First-principles data

1. CrB-type GeSr [Cmcm, orthorhombic]: r²SCAN square root of the a-axis mean-square displacement of Sr at 298 K 0.098 Å, √⟨u_b²⟩ of Sr at 298 K 0.100 Å, root-mean-square displacement of strontium along the c axis at 298 K 0.096 Å, square root of the a-axis mean-square displacement of Ge at 298 K 0.101 Å, √⟨u_b²⟩ of Ge at 298 K 0.099 Å, root-mean-square displacement of germanium along the c axis at 298 K 0.093 Å